tetragonal Al3CuAs2Se2 [P-4m2, No. 115], evaluated at temperature T = 300 K; r²SCAN; median velocity of phonons carrying heat along the best-conducting direction: 2.0 km/s; median τ_ph (heat carriers, highest-κ direction): 27 ps
orthorhombic YBO2Te [Cmc21, No. 36], evaluated at temperature T = 300 K; r²SCAN; median group velocity of heat-carrying phonons: 2.9 km/s
tetragonal MgAs2O4 [P42/mbc, No. 135], evaluated at temperature T = 600 K; r²SCAN; median group velocity v_g of the heat carriers in the most thermally resistive direction: 2.1 km/s; median lifetime of phonons carrying heat along the worst-conducting direction: 5.5 ps
hexagonal AlSe [P63mc, No. 186], evaluated at temperature T = 600 K; r2SCAN+rVV10; median group velocity v_g of the heat carriers in the most thermally resistive direction: 1.4 km/s; median lifetime of phonons carrying heat along the worst-conducting direction: 32 ps
Y2Te4O11 [C2/c], at 300 K; r²SCAN; median group velocity v_g of the heat carriers in the most thermally resistive direction: 1.6 km/s; median lifetime of phonons carrying heat along the worst-conducting direction: 13 ps
ZrSi2 [Cmcm], at 300 K; r²SCAN; median velocity of phonons carrying heat along the best-conducting direction: 2.8 km/s; median τ_ph (heat carriers, highest-κ direction): 9.7 ps
rhombohedral GaAuS2 [R-3m, No. 166], evaluated at temperature T = 300 K; r²SCAN; median group velocity v_g of the heat carriers in the most thermally resistive direction: 1.8 km/s; median lifetime of phonons carrying heat along the worst-conducting direction: 15 ps
trigonal Ga2NiSe4 [P-3m1, No. 164], evaluated at temperature T = 600 K; r2SCAN+rVV10; median velocity of phonons carrying heat along the best-conducting direction: 1.8 km/s; median τ_ph (heat carriers, highest-κ direction): 9.5 ps
hexagonal Au2Nb [P6/mmm, No. 191], evaluated at temperature T = 600 K; r²SCAN (remark: These force constants put the top of the spectrum at 198 cm⁻¹, where frozen waves give 189, so the fit is doubtful); median velocity of phonons carrying heat along the best-conducting direction: 2.5 km/s; median τ_ph (heat carriers, highest-κ direction): 2.9 ps
orthorhombic Al5As3S3 [Pmm2, No. 25], evaluated at temperature T = 300 K; r²SCAN; median velocity of phonons carrying heat along the best-conducting direction: 2.5 km/s; median τ_ph (heat carriers, highest-κ direction): 49 ps
CsErCdTe3 [Cmcm], at 300 K; r2SCAN+rVV10; median group velocity v_g of the heat carriers in the most thermally resistive direction: 0.70 km/s; median lifetime of phonons carrying heat along the worst-conducting direction: 15 ps
Al2Se3 [P3m1], at 600 K; r2SCAN+rVV10; median velocity of phonons carrying heat along the best-conducting direction: 2.1 km/s; median τ_ph (heat carriers, highest-κ direction): 5.2 ps
orthorhombic Ga2CaTe4 [Cccm, No. 66], evaluated at temperature T = 300 K; r2SCAN+rVV10; median velocity of phonons carrying heat along the best-conducting direction: 1.4 km/s; median τ_ph (heat carriers, highest-κ direction): 10 ps
trigonal RuPtSrO6 [P312, No. 149], evaluated at temperature T = 300 K; r²SCAN; median group velocity v_g of the heat carriers in the most thermally resistive direction: 1.5 km/s; median lifetime of phonons carrying heat along the worst-conducting direction: 13 ps
Ba2ZnSnS5 [Cmc21], at 300 K; r2SCAN+rVV10; median group velocity v_g of the heat carriers in the most thermally resistive direction: 1.8 km/s; median lifetime of phonons carrying heat along the worst-conducting direction: 27 ps
Ti3O5 [C2/m], at 300 K; r2SCAN+U; median velocity of phonons carrying heat along the best-conducting direction: 3.2 km/s; median τ_ph (heat carriers, highest-κ direction): 3.8 ps
tetragonal MgKP [P4/nmm, No. 129], evaluated at temperature T = 600 K; r²SCAN; median velocity of phonons carrying heat along the best-conducting direction: 2.2 km/s; median τ_ph (heat carriers, highest-κ direction): 2.9 ps
trigonal InGeSe3 [P-31m, No. 162], evaluated at temperature T = 600 K; r2SCAN+rVV10; median velocity of phonons carrying heat along the best-conducting direction: 1.9 km/s; median τ_ph (heat carriers, highest-κ direction): 7.0 ps
orthorhombic Al2BaTe2Se2 [Cccm, No. 66], evaluated at temperature T = 300 K; r2SCAN+rVV10; median group velocity v_g of the heat carriers in the most thermally resistive direction: 1.3 km/s; median lifetime of phonons carrying heat along the worst-conducting direction: 13 ps
trigonal RuMnCaO6 [P312, No. 149], evaluated at temperature T = 300 K; r2SCAN+U; median velocity of phonons carrying heat along the best-conducting direction: 2.6 km/s; median τ_ph (heat carriers, highest-κ direction): 5.6 ps
rhombohedral DyKS2 [R-3m, No. 166], evaluated at temperature T = 300 K; r2SCAN+rVV10; median velocity of phonons carrying heat along the best-conducting direction: 1.7 km/s; median τ_ph (heat carriers, highest-κ direction): 11 ps
tetragonal Al3CuP2Se2 [P-4m2, No. 115], evaluated at temperature T = 600 K; r²SCAN; median velocity of phonons carrying heat along the best-conducting direction: 2.2 km/s; median τ_ph (heat carriers, highest-κ direction): 5.6 ps
CaB2O4-I, evaluated at temperature T = 300 K; r²SCAN; median group velocity of heat-carrying phonons: 4.3 km/s
orthorhombic ErSCl [Pmmn, No. 59], evaluated at temperature T = 600 K; r2SCAN+rVV10; median group velocity v_g of the heat carriers in the most thermally resistive direction: 0.99 km/s; median lifetime of phonons carrying heat along the worst-conducting direction: 17 ps